DFT results

AuRhTh2 (P21/m); anisotropic Eliashberg theory in r²SCAN; Tc within anisotropic Migdal-Eliashberg theory at the r2SCAN level 0.4 K